First-principles data

LuAlF6 (P312) was studied in r2SCAN, of the electrons alone, at long wavelengths, where its optical refractive index equals 1.455 and its birefringence magnitude equals 0.018. HfFeRh2 (Fm-3m, cubic) was studied in r2SCAN, where its mass density equals 12.03 g/cm3, its E_coh equals 6.03 eV per atom and its electronic DOS g(EF) equals 1.033 per eV per atom. La3Ge2Cl3 (C2/m) was studied in r2SCAN+rVV10, where its net transport spin polarization along the majority-spin direction equals 0.0 %, its root-mean-square Fermi speed ⟨v_F²⟩^(1/2) equals 3.69 10⁵ m/s, its minimum directional plasma frequency equals 0.72 eV, its resistivity × mean free path (ρλ) equals 44.8 10⁻¹⁶ Ω m², its ρλ along the best axis equals 30.8 10⁻¹⁶ Ω m² and its ρλ figure of merit along the least favorable axis equals 321.2 10⁻¹⁶ Ω m². Within r2SCAN, K3CaIrH6 (P312, trigonal) is found to have a heat of formation of -0.4 eV per atom. A two-dimensional structure of CeLaTe6 (Amm2, orthorhombic) (1L) was studied in PBE+D3(BJ), where its energy of cleavage equals 0.5 J/m^2. Within VASP (PBEsol with hybrid band edges), Ge–35% Si alloy with gallium doping of 10^20.37 cm⁻³, grown at 900 °C under a hydrogen partial pressure of 10^−1.5 bar and post-annealed at 650 °C is found to have a base-10 logarithm of the hole concentration per cm³ of 20.37 and an acceptor level above the valence band maximum of 0.0204 eV. Within r2SCAN, Na2CaPbO4 (P2/c, monoclinic) is found to have a mass density of 5.53 g/cm3 and an E_coh of 4.22 eV per atom. cubic NiP2 (Pa-3, cubic) was studied in PBEsol, where its longitudinal acoustic velocity (polycrystalline average) equals 7.709 km/s, its isotropic aggregate VS equals 4.499 km/s and its elastic-constant Debye temperature TD equals 630.1 K.